DFT results

Compound & Space group & Theory & Remark & Formation energy [eV per atom] & experiment \\
\hline
rock-salt MgS & - & HSE & doubtful: it includes the strain energy of another functional's geometry & -1.57 & formation enthalpy = -346 kJ/mol (298.15 K) \\
Br6 Ir1 K2 Li1 & P$\bar{3}$m1, No. 164 & HSE & doubtful: it includes the strain energy of another functional's geometry & -1.33 & - \\